Simulation summary

CuAu(101) on GeO2(110) (rutile structure); r²SCAN+rVV10; interface spacing 2.01 Å